Simulation summary

formula; space group; functional; result
Ga₂AlBSb₄; P4̄2m; PET-OMat-S (machine-learned potential); "volume of the unit cell 215.3 Å³; number of formula units Z 1"
Hf₂Zr₃MoN₆; P6̄2m; HSE; "volume of the conventional unit cell 136.8 Å³; number of atoms in the cell 12"
Fe₂B₂O₅; P1̄; r²SCAN; "unit cell volume 179.8 Å³; number of formula units Z 2"
Mn₆Fe₆Co₂Ni; Cm; r²SCAN; "conventional cell volume 304.7 Å³; number of atoms in the cell 30; volume per atom 10.16 Å³"
BaSr3S4; Cmmm; optB88-vdW; "volume of the conventional unit cell 467.1 Å³; number of atoms in the cell 16; volume per atom 29.19 Å³"
rock-salt CrN; Fm-3m; revPBE; "unit cell volume 71.52 Å³; number of atoms in the cell 8; volume per atom 8.940 Å³"
NaAgPdSe₂; Cmc2₁; r2SCAN+rVV10; unit cell volume (20 atoms) 408.0 Å³
NaNbN₂; R3; r²SCAN; "unit-cell volume (hexagonal axes) 672.5 Å³; number of formula units Z 9; volume per atom 18.68 Å³"
CoNiSi₄; R3̄m; GGA-PBE; conventional cell volume (hexagonal axes, Z = 3) 233.2 Å³
CoCu; Pm3̄m; optB86b-vdW; "conventional cell volume 22.20 Å³; number of atoms in the cell 2"
Co₂NiSn; Fm3̄m; MACE-MPA-0 (machine-learned potential); unit cell volume (Z = 4) 206.2 Å³
YRhOsS₅; C2/m; r2SCAN+rVV10; volume of the conventional unit cell (32 atoms) 552.0 Å³